Calculated properties

Q: What does r2SCAN+rVV10 give for Na2InPb [Pmmm, no. 47]?
A: The cell volume V (4 atoms) is 105.7 Å³.

Task: estimate the SOGGA result for CsLiO2Cl [Cm].
Answer: conventional cell volume (10 atoms) 230.3 Å³ and volume per atom 23.03 Å³

Task: estimate the HSEsol result for MgRuAs [P4/nmm, no. 129].
Answer: cell volume (6 atoms) 98.99 Å³

Q: What does r2SCAN give for ZrCuSn [P63mc]?
A: The unit cell volume (Z = 2) is 112.7 Å³ and the volume per atom is 18.78 Å³.

Task: estimate the r2SCAN result for Bi5PS6 [C2/m, no. 12].
Answer: volume of the unit cell 615.8 Å³ and number of formula units Z 2

Q: What does r2SCAN give for LiZrPtGa [F-43m]?
A: The cell volume V (Z = 4) is 251.2 Å³.

Task: estimate the PBEsol result for In7As2Sb5 [R3m, no. 160].
Answer: unit cell volume (hexagonal axes) 1376 Å³ and number of formula units Z 3

Task: estimate the r2SCAN+rVV10 result for CuHgZnAlTe4 [I-4].
Answer: volume of the unit cell 464.5 Å³, number of atoms in the cell 16 and volume per atom 29.03 Å³

Q: What does r2SCAN give for AuAgF5 [P-1, no. 2]?
A: The unit cell volume (Z = 1) is 106.1 Å³.

Task: estimate the GFN1-xTB (tight binding) result for SnSi5Ge6 [P3m1, no. 156].
Answer: unit-cell volume (Z = 1) 286.3 Å³

Task: estimate the r2SCAN result for FeRhSb6 [C2/m, no. 12].
Answer: cell volume (Z = 4) 792.3 Å³

Q: What does r2SCAN give for hcp aluminum [P63/mmc, no. 194]?
A: The conventional cell volume is 32.06 Å³, the number of atoms in the cell is 2 and the volume per atom is 16.03 Å³.

Task: estimate the LDA result for AgHg2AlSe4 [I-42m, no. 121].
Answer: cell volume V 415.8 Å³, number of atoms in the cell 16 and volume per atom 25.99 Å³

Task: estimate the PBEsol result for CaRuNiGa2 [I-4m2, no. 119].
Answer: cell volume V 173.0 Å³ and number of formula units Z 2

Q: What does HSE06 give for CdHgSiSe4 [I-4, no. 82]?
A: The volume of the unit cell (Z = 2) is 373.7 Å³ and the volume per atom is 26.69 Å³.

Task: estimate the r2SCAN result for MgCdZnS3 [Cm].
Answer: conventional cell volume (12 atoms) 269.0 Å³

Task: estimate the BEEF-vdW result for Sc4Pd3Zn [P4/mmm].
Answer: cell volume (8 atoms) 148.1 Å³ and volume per atom 18.52 Å³

Task: estimate the PBEsol result for LiBa4Bi3O12 [Im-3m, no. 229].
Answer: volume of the unit cell (40 atoms) 608.0 Å³

Q: What does r2SCAN+rVV10 give for CaZn2Si2 [C2/m, no. 12]?
A: The unit cell volume (Z = 2) is 177.0 Å³ and the volume per atom is 17.70 Å³.

Q: What does optPBE-vdW give for NpZn3 [Pm-3m, no. 221] (remark: not the ground state)?
A: The unit-cell volume is 80.71 Å³ and the number of atoms in the cell is 4.

Task: estimate the PBE result for TaWCN [Pmm2, no. 25].
Answer: cell volume V (4 atoms) 43.25 Å³

Q: What does revPBE+D3 give for α-manganese(II,III) oxide (remark: D3 may have made this false)?
A: The unit cell volume is 311.9 Å³ and the number of atoms in the cell is 28.

Task: estimate the optB88-vdW result for Si3P4 [P63/m, no. 176].
Answer: unit cell volume (Z = 2) 314.2 Å³

Q: What does r2SCAN give for Eu2GeS4 [P21, no. 4]?
A: The unit cell volume is 344.5 Å³, the number of atoms in the cell is 14 and the volume per atom is 24.61 Å³.

Task: estimate the r2SCAN+rVV10 result for potassium trichlorocuprate(I) (K2CuCl3) [Pnma, no. 62].
Answer: volume of the unit cell (Z = 4) 598.6 Å³ and volume per atom 24.94 Å³

Q: What does PET-MAD-S 1.6 (machine-learned potential) give for VGe2Sb [R3m, no. 160]?
A: The unit cell volume (hexagonal axes) is 237.0 Å³, the number of atoms in the cell is 12 and the volume per atom is 19.75 Å³.

Q: What does PET-MAD-S 1.6 (machine-learned potential) give for AgIn2AlF6 [Fm-3m, no. 225]?
A: The cell volume V (Z = 4) is 607.0 Å³ and the volume per atom is 15.17 Å³.

Task: estimate the r2SCAN result for rhombohedral aluminum fluoride.
Answer: unit cell volume (hexagonal axes, Z = 6) 256.7 Å³

Task: estimate the revPBE result for HfTaC2 [P4/mmm, no. 123].
Answer: unit cell volume (4 atoms) 47.68 Å³ and volume per atom 11.92 Å³

Task: estimate the HSE06 result for VMo5 [Cmmm, no. 65].
Answer: unit cell volume 180.0 Å³ and number of atoms in the cell 12

Task: estimate the r2SCAN result for 2H-copper aluminum oxide.
Answer: unit cell volume 79.20 Å³, number of formula units Z 2 and volume per atom 9.900 Å³

Task: estimate the PET-OMat-S (machine-learned potential) result for SrRhNi [Imma, no. 74].
Answer: cell volume V (Z = 4) 218.0 Å³